DFT results

[r²SCAN] W₂Pd₉Cu in P4/mmm: conventional cell volume (12 atoms) = 176.2 Å³
[LDA] tetragonal barium titanate: conventional cell volume (Z = 1) = 61.87 Å³
[GGA-PBE] LaRu₂P₂ in I4/mmm: conventional cell volume = 178.1 Å³, number of formula units Z = 2
[r2SCAN+D3(BJ)-ATM] Ga5As4Sb in I-4m2: conventional cell volume = 472.7 Å³, number of formula units Z = 2
[r²SCAN] Ti₅Te₄ in I4/m: conventional cell volume = 390.6 Å³, number of formula units Z = 2
[GGA-PBEsol] MnFe₂Ge in Fm3̄m: conventional cell volume = 176.9 Å³, number of formula units Z = 4
[HSE06+D3(BJ)] Hf₃TaS₆Te₂ in C2/m: conventional cell volume = 533.8 Å³, number of formula units Z = 2
[r²SCAN] LaMn₁₂ in I4̄m2: conventional cell volume = 433.7 Å³, number of formula units Z = 2, volume per atom = 16.68 Å³
[r2SCAN+D3(BJ)] germanium tetrafluoride in C2/c (remark: doubtful: two programs disagree under rVV10): conventional cell volume = 278.8 Å³, number of formula units Z = 4
[PBEsol+D3] Cd3ZnS3Se in R3m: conventional cell volume (hexagonal axes) = 556.9 Å³, number of atoms in the cell = 24
[GGA-PBE] C15 TiCo2 in Fd-3m: conventional cell volume = 292.7 Å³, number of atoms in the cell = 24
[r²SCAN] La₆P₅S in C2/m: conventional cell volume = 660.9 Å³, number of atoms in the cell = 24, volume per atom = 27.54 Å³